DFT results

According to DFT-r2SCAN, CaV2O6 (C2/m) has a unit cell volume of 220.7 Å³ and a number of formula units Z of 2. According to DFT-r2SCAN, beta-tin silicon has a unit cell volume (4 atoms) of 61.14 Å³. According to DFT-HSE06, hexagonal BaMgOS (P6₃mc) has a conventional cell volume (8 atoms) of 180.2 Å³. According to DFT-r2SCAN, orthorhombic Mg₂OS (Pmmn) has a conventional cell volume of 110.9 Å³, a number of formula units Z of 2 and a volume per atom of 13.86 Å³. At the PBE+D3(BJ) level, monoclinic Mg₃As₂O₈ (P2₁/c) shows a conventional cell volume (26 atoms) of 353.1 Å³. According to DFT-PBE, CaMnCuGe2 (I-4m2) has a unit cell volume (10 atoms) of 182.3 Å³. At the DFT-PBE level, monoclinic ordered Zr₀.₂₅Hf₀.₇₅O₂ (P2/m) shows a cell volume (12 atoms) of 154.2 Å³ and a volume per atom of 12.85 Å³. At the DFT-PBEsol level, trigonal Sc₂AlF₉ (P3̄m1) shows a conventional cell volume (12 atoms) of 175.6 Å³. According to DFT-PBEsol, tetragonal Ag₂PtPd (P4/mmm) has a unit cell volume (4 atoms) of 62.39 Å³. At the DFT-HSE06 level, rhombohedral BaBi₂Ga₂O₇ (R32) shows a conventional cell volume (hexagonal axes, Z = 3) of 673.0 Å³ and a volume per atom of 18.69 Å³. At the DFT-PBE level, cubic HoPt (Pm3̄m) shows a unit cell volume (Z = 1) of 42.08 Å³. According to r2SCAN+U, trigonal NiInPuO₆ (P3̄1c) has a unit cell volume (18 atoms) of 218.7 Å³. At the DFT-PBEsol level, monoclinic Nb₈Zr (C2/m) shows a unit cell volume of 322.9 Å³ and a number of formula units Z of 2. At the DFT-r2SCAN level, orthorhombic Y₂BiO₂ (Cmce) shows a unit cell volume (40 atoms) of 812.4 Å³ and a volume per atom of 20.31 Å³. According to DFT-r2SCAN, rhombohedral RbSn₂N₃O₁₂ (R3̄) has a unit cell volume (hexagonal axes) of 1198 Å³, a number of formula units Z of 6 and a volume per atom of 11.09 Å³. At the r2SCAN+D3(BJ) level, orthorhombic In₂GaAs₃ (Cmc2₁) shows a cell volume (24 atoms) of 626.6 Å³.